Calculated properties

r²SCAN+rVV10 gives Tb7PtI12 in R-3 a dNN(Tb–Pt) of 2.72 Å and a dNN(Tb–I) of 3.07 Å. r²SCAN+rVV10 shifted to the HSE06 gap predicts that Cs3AsCl6 in P21/c has a direct optical absorption onset E_onset at 1 μm⁻¹ of 4.43 eV, a calculated absorption threshold measured from the band-gap energy of 0.03 eV, a direct optical absorption onset E_onset at 10 μm⁻¹ of 4.51 eV, an α_direct at λ = 589 nm of 0.00 per μm and an ideal solar cell efficiency η (thickness L = 0.5 μm, direct absorption) of 0.0 %. r²SCAN+rVV10 predicts that the SrTl (100)/ZnTe (100) interface (remark: this method failed a lab check: work of separation) has an ideal work of separation (W_sep) of 1.21 J/m^2. DFT (r2SCAN) gives Y3Mg3Pt2Ag in P-62m an imaginary part of the interband dielectric function at 0.5 eV of 83, an imaginary part of the interband dielectric function at 0.75 eV of 65, an imaginary part of the interband dielectric function at 1 eV of 36, an imaginary part of the interband dielectric function at 1.25 eV of 23, an imaginary part of the interband dielectric function at 1.5 eV of 12 and an imaginary part of the interband dielectric function at 2 eV of 20. DFT (PBEsol) predicts that Cu2MgI4 in I-42m has a theoretical density of 5.024 g cm⁻³, an average nearest-neighbour interatomic distance of 2.608 Å, a unit cell dimension a of 6.015 Å, a c of 12.04 Å and a mean distance between the magnesium site and the 4 closest atoms of 2.741 Å. DFT (PBEsol) predicts that TcCo2Pt in Cmcm (remark: the magnetic order is undecided) has a maximum on-site magnetic moment of 0.91 μB, a volume magnetization μ0M of 0.00 T, a Fermi-level spin polarization magnitude of 0.00 % and an energy advantage of parallel spin alignment over the best alternative arrangement of -3 meV per magnetic atom. r²SCAN+rVV10 gives Na2NiTe2 in Immm (NSP calculation) a theoretical density of 4.68 g cm⁻³ and an energy of cohesion of 3.07 eV per atom. PET-OMat-S+D3(BJ) (machine-learned potential) gives SbS in P-3m1 (applied [11-20]–[0001] shear of +1.5%) a strain energy per atom of 0.363 meV/atom and a τ of 0.302 GPa. PET-OMAD-S (machine-learned potential) gives NbIrCo in P63/mmc (at 4 GPa) a lowest Γ-point phonon frequency excluding acoustic modes (imaginary reported as negative) of 114.2 cm^-1. DFT (r2SCAN) gives AuSc6O12 in R-3 a total spin magnetization with SOC of 0.98 μB per formula unit. DFT (r2SCAN) gives Y2GaP in Cmcm a ρ(300 K) of 39.0 μΩ·cm. DFT (r2SCAN) predicts that Nb6SnSb in Pm-3 has an imaginary part of the interband dielectric function at 3 eV of 22 and an imaginary part of the interband dielectric function at 5 eV of 9.0. DFT (r2SCAN) gives a-Al0.34Ta0.34Hf0.32Ox (remark: a learned potential made the glass) an ε(0) of 14.564. hybrid DFT (HSE06) predicts that Li2PbGeCl6 in R3 has a calculated band gap of 4.76 eV. r²SCAN+rVV10 gives the AgInS2 (101)/AgGaSe2 (101) interface an ideal work of adhesion of 1.08 J/m^2, a distance between the closest film and substrate atoms of 2.53 Å and a potential step due to the interface dipole of 0.27 eV. DFT (r2SCAN) gives PbBiMnO6 in P-31c a 6s orbital population per Pb atom (occupied states) of 1.5, a centroid of the occupied Pb 6s PDOS (EF = 0) of -6.36 eV, a 6p orbital population per Pb atom (occupied states) of 0.9, a centroid of the occupied Pb 6p PDOS (EF = 0) of -4.35 eV, a 6s orbital population per Bi atom (occupied states) of 1.0 and a centroid of the occupied Bi 6s PDOS (EF = 0) of -9.82 eV.